crystal, symmetry, method, remark, result
Sr6Nb2O11, P1, HSE, -, net magnetic moment 0.00 μB per formula unit
Sc5TiZn6, Immm, GGA-PBEsol, another spin order may be lower, total magnetic moment per formula unit 0.89 μ_B
Co1 Fe7, "R-3m, #166", BEEF-vdW, -, net magnetic moment 19.07 μB/formula unit
wadeite-type Rb₂HfSi₃O₉, -, r2SCAN+rVV10, -, net moment per formula unit 0.00 μB
Ni4Hg2ZnAl2, I4/mmm, r²SCAN, -, total magnetic moment 0.00 μB per formula unit
Cd1 Cs1 Cu1 I6, "P2, #3", r2SCAN+rVV10, -, total magnetic moment 0.00 μB/formula unit
TlGaO2, Cmce, r²SCAN, -, total spin moment 0.00 μB per formula unit
Ga1 In3 N4, "Pmn2₁, #31", r2SCAN+rVV10, -, net moment 0.00 μB/formula unit
Ag2 F14 Mg1 V2, "C2/m, #12", PBE+U, -, magnetic moment 0.00 μB/formula unit
Cd1 Rh8 Sb8 Zn7, "Immm, #71", r2SCAN+rVV10, -, magnetic moment 0.00 μB/formula unit
Fe₂NiGa inverse Heusler alloy, -, r2SCAN+rVV10, -, magnetic moment 5.26 μB/formula unit
Ca1 Ir1 Si1, "P4/nmm, #129", r²SCAN, -, total magnetic moment 0.00 μB/formula unit
Ni3 O4 Zn1, "Pm-3m, #221", HSE, -, total spin moment 0.00 μB/formula unit
CaMgAgEu, F-43m, LDA+U+SOC, not the ground state, magnetic moment per formula unit 7.24 μB
Mo1 Se4 Sn1, "Imm2, #44", rev-vdW-DF2, another spin order may be lower, magnetic moment 1.08 μB/formula unit
O26 Sr12, "P-1, #2", r²SCAN, -, magnetic moment per formula unit 0.00 μB
Cu1 Mg1 Pt6, "Fm-3m, #225", r²SCAN, -, magnetic moment 0.00 μB per formula unit
DySb2AsSe5S, P21/m, r2SCAN+rVV10, 4f moments left out, magnetic moment per formula unit 0.00 μB
As1 Te1 U1, "I4/mmm, #139", LDA, other calculations of this phase find no net moment, total spin moment 1.69 μB/formula unit
Gd2HgPtAl8Ge4, C2/m, HSEsol, another spin order may be lower, total magnetic moment 14.25 μB per formula unit
Ca1 F1 O3 V1, "P4/nmm, #129", r²SCAN, -, total magnetic moment 0.00 μB/formula unit
wolframite-type GaTaO₄, "P2/c, #13", r²SCAN, -, magnetic moment 0.00 μB per formula unit
Cs1 Li1 Te2 Zn1, "I-4m2, #119", r2SCAN+rVV10, -, magnetic moment 0.00 μB/formula unit
Cd3 Te16 Tl8 Zn9, "P2, #3", r²SCAN, -, magnetic moment 0.00 μB per formula unit